Calculated properties

r²SCAN predicts that TlAlO₂ [No. 227] has an electron density of states mass of 4.2 m_e, an effective density of conduction states at 300 K of 2.2e+20 per cm³, a distance to the next conduction band of 0.92 eV, a hole mass of 2.2 m_e, a hole density of states mass of 11 m_e and an effective density of valence states at 300 K of 9.4e+20 per cm³.

r²SCAN predicts that CsPt(SO4)2 [P-1] has an electron density of states mass of 10 m_e, an effective density of conduction states at 300 K of 8.4e+20 per cm³, a distance to the next conduction band of its spin of 2.86 eV, a hole mass of 5.5 m_e, a hole density of states mass of 6.5 m_e and an effective density of valence states at 300 K of 4.1e+20 per cm³.

r2SCAN+U+rVV10 predicts that NiC₄O₄·6H₂O [No. 14] has an electron density of states mass of 3.3 m_e, an effective density of conduction states at 300 K of 1.5e+20 per cm³, a distance to the next conduction band of its spin of 0.08 eV, a distance to the conduction bottom of the other spin of 0.01 eV, a hole mass of 3.1 m_e and a hole density of states mass of 4.7 m_e.

r2SCAN+U gives Sr₂La₂Cr₃MoO₁₂ [No. 12] an electron density of states mass of 3.3 m_e, an effective density of conduction states at 300 K of 1.5e+20 per cm³, a distance to the next conduction band of its spin of 0.05 eV, a distance to the conduction bottom of the other spin of 0.70 eV, a hole mass of 3.4 m_e and a hole density of states mass of 5.7 m_e.

r2SCAN+rVV10 gives C₁₆H₁₃ClFN₃O₂S [No. 2] an electron density of states mass of 5.8 m_e, an effective density of conduction states at 300 K of 3.5e+20 per cm³, a distance to the next conduction band of 0.14 eV, a hole mass of 4.9 m_e, a hole density of states mass of 6.3 m_e and an effective density of valence states at 300 K of 4e+20 per cm³.

r2SCAN+rVV10 predicts that Y₃Ag₄InS₈ [No. 166] has an electron density of states mass of 0.24 m_e, an effective density of conduction states at 300 K of 3e+18 per cm³, a distance to the next conduction band of 2.18 eV, a hole mass of 0.73 m_e, a hole density of states mass of 2.3 m_e and an effective density of valence states at 300 K of 8.5e+19 per cm³.

r²SCAN gives SrCaGa4O8 [Imm2] an electron density of states mass of 0.37 m_e, an effective density of conduction states at 300 K of 5.6e+18 per cm³, a distance to the next conduction band of 3.08 eV, a hole mass of 22 m_e, a hole density of states mass of 22 m_e and an effective density of valence states at 300 K of 2.6e+21 per cm³.

r2SCAN+rVV10 predicts that SiH₂Se [No. 52] has an electron density of states mass of 1.1 m_e, an effective density of conduction states at 300 K of 3.1e+19 per cm³, a distance to the next conduction band of 0.05 eV, a hole mass of 1.0 m_e, a hole density of states mass of 1.1 m_e and an effective density of valence states at 300 K of 2.8e+19 per cm³.

r2SCAN+rVV10 predicts that KAgTcBr6 [P-31c] has an electron density of states mass of 7.1 m_e, an effective density of conduction states at 300 K of 4.8e+20 per cm³, a distance to the next conduction band of its spin of 0.00 eV, a hole mass of 28 m_e, a hole density of states mass of 18 m_e and an effective density of valence states at 300 K of 2e+21 per cm³.

r2SCAN+U predicts that Cs₂V₄O₉ [No. 122] has an electron density of states mass of 15 m_e, an effective density of conduction states at 300 K of 1.5e+21 per cm³, a distance to the next conduction band of its spin of 0.00 eV, a hole mass of 19 m_e, a hole density of states mass of 16 m_e and an effective density of valence states at 300 K of 1.7e+21 per cm³.

r²SCAN gives CaCuMg₁₄O₁₆ [No. 123] an electron density of states mass of 3.0 m_e, an effective density of conduction states at 300 K of 1.3e+20 per cm³, a distance to the next conduction band of its spin of 3.18 eV, a distance to the conduction bottom of the other spin of 3.14 eV, a hole mass of 6.8 m_e and a hole density of states mass of 4.8 m_e.

r2SCAN+U gives Ba₂CmWO₆ [No. 12] an electron density of states mass of 1.5 m_e, an effective density of conduction states at 300 K of 4.4e+19 per cm³, a distance to the next conduction band of its spin of 0.04 eV, a hole mass of 1.8 m_e, a hole density of states mass of 2.9 m_e and an effective density of valence states at 300 K of 1.2e+20 per cm³.

r²SCAN gives ZnP2O6 [Cc] an electron density of states mass of 0.52 m_e, an effective density of conduction states at 300 K of 9.3e+18 per cm³, a distance to the next conduction band of 0.40 eV, a hole mass of 12 m_e, a hole density of states mass of 11 m_e and an effective density of valence states at 300 K of 8.7e+20 per cm³.

r2SCAN+U gives TiW(PO₄)₃ [No. 161] an electron density of states mass of 12 m_e, an effective density of conduction states at 300 K of 1.1e+21 per cm³, a distance to the next conduction band of its spin of 0.00 eV, a hole density of states mass of 16 m_e, an effective density of valence states at 300 K of 1.6e+21 per cm³ and a distance to the next valence band of its spin of 1.53 eV.

r²SCAN gives KHg(HF₂)F₄ [No. 2] an electron density of states mass of 14 m_e, an effective density of conduction states at 300 K of 1.3e+21 per cm³, a distance to the next conduction band of 4.74 eV, a hole mass of 5.0 m_e, a hole density of states mass of 9.8 m_e and an effective density of valence states at 300 K of 7.7e+20 per cm³.

r²SCAN predicts that Mg₂RhO₂(BO₃) [No. 55] has an electron density of states mass of 2.5 m_e, an effective density of conduction states at 300 K of 9.8e+19 per cm³, a distance to the next conduction band of 0.07 eV, a hole mass of 4.3 m_e, a hole density of states mass of 6.3 m_e and an effective density of valence states at 300 K of 3.9e+20 per cm³.

r2SCAN+rVV10 predicts that C₂₄H₂₂FeN₄O₂ [No. 2] has an electron density of states mass of 5.3 m_e, an effective density of conduction states at 300 K of 3.1e+20 per cm³, a distance to the next conduction band of 0.10 eV, a hole density of states mass of 20 m_e, an effective density of valence states at 300 K of 2.3e+21 per cm³ and a distance to the next valence band of 0.06 eV.

r²SCAN predicts that CsTi₃O(PO₄)(P₂O₇)₂ [No. 8] has an electron density of states mass of 15 m_e, an effective density of conduction states at 300 K of 1.4e+21 per cm³, a distance to the next conduction band of 0.00 eV, a hole mass of 5.2 m_e, a hole density of states mass of 7.0 m_e and an effective density of valence states at 300 K of 4.6e+20 per cm³.

r2SCAN+U predicts that BaCo(SeO₃)₂ [No. 15] has an electron density of states mass of 5.6 m_e, an effective density of conduction states at 300 K of 3.3e+20 per cm³, a distance to the next conduction band of its spin of 0.00 eV, a hole mass of 31 m_e, a hole density of states mass of 13 m_e and an effective density of valence states at 300 K of 1.2e+21 per cm³.

r²SCAN gives CaPdF₄ [No. 14] an electron density of states mass of 12 m_e, an effective density of conduction states at 300 K of 1.1e+21 per cm³, a distance to the next conduction band of its spin of 0.14 eV, a hole mass of 6.1 m_e, a hole density of states mass of 6.9 m_e and an effective density of valence states at 300 K of 4.6e+20 per cm³.

r2SCAN+rVV10 predicts that Rb₆MgCl₈ [No. 225] has an electron density of states mass of 0.52 m_e, an effective density of conduction states at 300 K of 9.3e+18 per cm³, a distance to the next conduction band of 1.63 eV, a hole mass of 4.3 m_e, a hole density of states mass of 13 m_e and an effective density of valence states at 300 K of 1.2e+21 per cm³.

r²SCAN predicts that Rb₂TlSbO₄ [No. 82] has an electron density of states mass of 5.0 m_e, an effective density of conduction states at 300 K of 2.8e+20 per cm³, a distance to the next conduction band of 0.59 eV, a hole mass of 4.3 m_e, a hole density of states mass of 3.5 m_e and an effective density of valence states at 300 K of 1.7e+20 per cm³.

r2SCAN+U+rVV10 predicts that (NH₄)₂Ni(SO₄)₂·6H₂O [No. 14] has an electron density of states mass of 12 m_e, an effective density of conduction states at 300 K of 1.1e+21 per cm³, a distance to the next conduction band of its spin of 0.00 eV, a distance to the conduction bottom of the other spin of 0.30 eV, a hole mass of 13 m_e and a hole density of states mass of 6.6 m_e.

r²SCAN gives KCu₂H₃ [No. 63] an electron density of states mass of 0.72 m_e, an effective density of conduction states at 300 K of 1.5e+19 per cm³, a distance to the next conduction band of 0.00 eV, a hole mass of 1.2 m_e, a hole density of states mass of 7.3 m_e and an effective density of valence states at 300 K of 4.9e+20 per cm³.

r²SCAN gives KTl₃Be₂F₈ [No. 164] an electron density of states mass of 1.2 m_e, an effective density of conduction states at 300 K of 3.4e+19 per cm³, a distance to the next conduction band of 0.88 eV, a hole mass of 3.1 m_e, a hole density of states mass of 11 m_e and an effective density of valence states at 300 K of 9.6e+20 per cm³.

r2SCAN+rVV10 gives C₁₁H₁₁BF₂O₃S [No. 2] an electron density of states mass of 4.3 m_e, an effective density of conduction states at 300 K of 2.2e+20 per cm³, a distance to the next conduction band of 0.16 eV, a hole mass of 8.6 m_e, a hole density of states mass of 7.7 m_e and an effective density of valence states at 300 K of 5.4e+20 per cm³.

r2SCAN+rVV10 predicts that Ba₂GdInSe₅ [No. 36] has an electron density of states mass of 0.28 m_e, an effective density of conduction states at 300 K of 3.7e+18 per cm³, a distance to the next conduction band of its spin of 0.58 eV, a hole mass of 1.0 m_e, a hole density of states mass of 1.3 m_e and an effective density of valence states at 300 K of 3.7e+19 per cm³.

r²SCAN predicts that CeHS [No. 194] has an electron density of states mass of 0.34 m_e, an effective density of conduction states at 300 K of 4.9e+18 per cm³, a distance to the next conduction band of its spin of 0.44 eV, a distance to the conduction bottom of the other spin of 0.23 eV, a hole mass of 5.8 m_e and a hole density of states mass of 6.5 m_e.

r2SCAN+rVV10 gives C8H10N4O2 [P-1] an electron density of states mass of 7.6 m_e, an effective density of conduction states at 300 K of 5.3e+20 per cm³, a distance to the next conduction band of 0.03 eV, a hole mass of 3.3 m_e, a hole density of states mass of 6.5 m_e and an effective density of valence states at 300 K of 4.2e+20 per cm³.

r2SCAN+U gives Ra₂Fe₂O₅ [No. 123] an electron density of states mass of 0.82 m_e, an effective density of conduction states at 300 K of 1.8e+19 per cm³, a distance to the next conduction band of its spin of 0.81 eV, a hole mass of 1.9 m_e, a hole density of states mass of 5.3 m_e and an effective density of valence states at 300 K of 3e+20 per cm³.

r2SCAN+rVV10 gives C₁₄H₁₄Cl₂HgN₂O [No. 2] an electron density of states mass of 6.2 m_e, an effective density of conduction states at 300 K of 3.9e+20 per cm³, a distance to the next conduction band of 0.06 eV, a hole mass of 4.3 m_e, a hole density of states mass of 4.7 m_e and an effective density of valence states at 300 K of 2.6e+20 per cm³.

r2SCAN+U gives CdMn₂TiO₆ [No. 146] an electron density of states mass of 5.2 m_e, an effective density of conduction states at 300 K of 3e+20 per cm³, a distance to the next conduction band of its spin of 0.31 eV, a distance to the conduction bottom of the other spin of 1.13 eV, a hole mass of 1.3 m_e and a hole density of states mass of 3.5 m_e.